rocksalt indium monotelluride by PBE+D3 -> cell volume V (Z = 4) 242.2 Å³
tetragonal ZnAu<sub>6</sub>Sr in P4/mmm by r²SCAN -> cell volume V 166.2 Å³, number of formula units Z 1
triclinic InGe in P-1 by r²SCAN -> cell volume V 1788 Å³, number of formula units Z 36, volume per atom 24.84 Å³
cubic AlRuNbMg in F-43m by PET-MAD-S 1.6 (machine-learned potential) -> cell volume V (Z = 4) 248.2 Å³, volume per atom 15.51 Å³
tetragonal Ti<sub>4</sub>C<sub>5</sub> in I4/m by GGA-PBEsol -> cell volume V (Z = 2) 195.7 Å³
cubic Al<sub>2</sub>La<sub>6</sub>O in Fm-3m by HSE -> cell volume V 1051 Å³, number of atoms in the cell 36
orthorhombic MgBaGe<sub>2</sub> in Pnma by GGA-PBEsol -> cell volume V (16 atoms) 403.0 Å³
hexagonal In<sub>9</sub>Co<sub>2</sub>K in P6/mmm by vdW-DF -> cell volume V (12 atoms) 313.9 Å³
triclinic BeZn<sub>23</sub>S<sub>23</sub> in P1 by LDA -> cell volume V 870.4 Å³, number of formula units Z 1
B2 AlPd by rVV10 -> cell volume V (2 atoms) 29.56 Å³, volume per atom 14.78 Å³
tetragonal Au<sub>2</sub>BaSi in I4<sub>1</sub>/amd by SevenNet-0 (machine-learned potential) -> cell volume V 484.9 Å³, number of atoms in the cell 16
tetragonal Cu<sub>2</sub>NF in P-4m2 by GGA-PBE -> cell volume V (Z = 1) 48.39 Å³, volume per atom 12.10 Å³
CaYPd in C2/m by r²SCAN -> cell volume V (Z = 4) 355.9 Å³
rhombohedral BiAm in R-3m by vdW-DF2 -> cell volume V (hexagonal axes) 229.1 Å³, number of formula units Z 3
triclinic Hg<sub>2</sub>Zn<sub>2</sub>MgSe<sub>2</sub>Te<sub>3</sub> in P1 by PET-MAD-S 1.6+D3(BJ) (machine-learned potential) -> cell volume V (20 atoms) 584.5 Å³
triclinic C<sub>2</sub>H<sub>6</sub>KO<sub>10</sub>P<sub>2</sub>V<sub>2</sub> in P-1 by r2SCAN+U+rVV10 -> cell volume V 515.2 Å³, number of atoms in the cell 46
hexagonal CoTi<sub>3</sub>Zr<sub>3</sub>SeS in P-6 by GGA-PBEsol -> cell volume V (Z = 1) 146.1 Å³
tetragonal Li<sub>2</sub>TiF<sub>6</sub> (lithium hexafluorotitanate) in P4<sub>2</sub>/mnm by HSE -> cell volume V 194.2 Å³, number of atoms in the cell 18, volume per atom 10.79 Å³
RuCo2NiSi8 in C2/m by GFN1-xTB (tight binding) -> cell volume V 349.6 Å³, number of atoms in the cell 24, volume per atom 14.57 Å³
rhombohedral Sn<sub>3</sub>PS<sub>4</sub>Cl<sub>3</sub> in R3 by r2SCAN+rVV10 -> cell volume V (hexagonal axes, 33 atoms) 977.8 Å³
monoclinic Ga<sub>3</sub>Al<sub>5</sub>As<sub>6</sub>Sb<sub>2</sub> in Cm by r²SCAN -> cell volume V (32 atoms) 780.2 Å³
CaSn4 in I4/mmm by r²SCAN -> cell volume V (10 atoms) 304.7 Å³
orthorhombic AcGe<sub>2</sub> in Cmmm by r²SCAN -> cell volume V 158.1 Å³, number of formula units Z 2
orthorhombic Pd<sub>2</sub>MoZr<sub>3</sub>Si<sub>3</sub> in Amm2 by r²SCAN -> cell volume V 298.0 Å³, number of atoms in the cell 18